Simulation summary

the In(001)/Ag2SiS3(001) interface was studied in r²SCAN+rVV10 (remark: this method failed a lab check: work of separation), where its work of separation equals 0.613 J/m².

monoclinic Au1 Cd2 O6 Pu1 [C2/m, no. 12] was studied in HSE06, where its calculated band gap equals 2.9 eV.

Eu4Bi2O [I4/mmm] was studied in r²SCAN+rVV10, where its reflectance (450 nm) equals 36 %, its reflectance (550 nm) equals 32 %, its reflectance (633 nm) equals 30 % and its reflectance (650 nm) equals 30 %.

orthorhombic Cs1 Er1 Se3 Zn1 [Cmcm, no. 63] was studied in r²SCAN+rVV10 shifted to the HSE06 gap (remark: 4f levels left out), where its onset of direct absorption at 1 per μm equals 3.20 eV, its calculated onset above band gap equals 0.15 eV, its onset of direct absorption at 10 per μm equals 3.80 eV, its direct absorption at 589 nm equals 0.00 per μm and its efficiency of an ideal solar cell 0.5 μm thick by direct absorption equals 2.5 %.

Within vdW-DF3-opt2, strontianite (SrCO3) [Pnma] is found to have an isotropic shear modulus of 32.4 GPa, an isotropic Young's modulus of 83.3 GPa, an isotropic Poisson's ratio of 0.286, an elastic constant C11 of 75.5 GPa, an elastic constant C12 of 34.4 GPa and an elastic constant C13 of 45.2 GPa. When it is measured, the shear modulus is 32 GPa (strontianite (aragonite type), single crystal, 298 K, aggregate from single-crystal stiffnesses, Brillouin spectroscopy).

tetragonal Ca1 Cu1 Ga2 Pt1 [P4/nmm, no. 129] was studied in r2SCAN, where its formation energy equals -0.7 eV per atom.

orthorhombic Ca2 F6 Hg1 [Immm, no. 71] ((001) in-plane biaxial strain of +2.4%) was studied in PET-MAD-S 1.6 (machine-learned potential), where its energy relative to the unstrained cell equals 6.111 meV/atom and its mean in-plane stress, positive in tension equals 2.942 GPa.

Within r2SCAN, tetragonal Hf4 Ni1 [I4/mmm, no. 139] is found to have a density of 13.11 g/cm³, a mean distance to the nearest neighbour of 2.887 Å, a lattice constant a of 3.155 Å, a lattice constant c of 19.66 Å and a mean distance from Ni to its 12 nearest neighbours of 2.885 Å.

BaMn2As2 [I4/mmm] (+2% biaxial strain in the (100) plane, other dimensions held) was studied in PBEsol, where its magnetic moment equals 0.0 μB per atom.

Within r²SCAN+SOC, a P atom occupying a N lattice site in trigonal Hf6 N1 O1 [P-31c, no. 163] (sublattice concentration 1/4) is found to have a density of states within about 0.4 eV of the Fermi level of 0.509 states/eV per atom.

ZrMnCoSn [F-43m] was studied in RPA@PBEsol (remark: doubtful: it includes the strain energy of another functional's geometry), where its formation energy equals -0.3 eV per atom.

monoclinic Ge1 K3 Se3 [C2/m, no. 12] was studied in r²SCAN+rVV10, where its electron effective mass equals 0.67 electron masses.

Within r2SCAN, K4GeO4 [P-1] is found to have a shear modulus of 14.0 GPa, a Young's modulus of 37.6 GPa, a Poisson ratio of 0.35, a density of 2.95 g/cm³, a hydrostatic bulk modulus of 39.7 GPa and a universal anisotropy index of 2.7.

Within HSE06, a C atom occupying an O lattice site in Mg1 O1 is found to have a zero phonon line (hole capture at charge -1) of 3.75 eV, a relaxation energy (hole capture at charge -1) of 1.18 eV, a mean phonon energy (hole capture at charge -1) of 71 meV, a lower bound on the Huang Rhys factor (hole capture at charge -1) of 16.7, a classical barrier to nonradiative capture (hole capture at charge -1) of 1.40 eV and an emission peak if radiative (hole capture at charge -1) of 2.57 eV.

hexagonal C1 Sn1 Y1 Zr1 [P6_3mc, no. 186] was studied in r2SCAN, where its formation energy equals -0.8 eV per atom.

Within HSE06, BeZnSn2As4 [I-42m] is found to have an electronic permittivity of 11.7, a refractive index of 3.42, a birefringence of 0.025, a reflectance below the gap of 0.300 and an electronic polarisability of 35.4 Å³ per formula unit.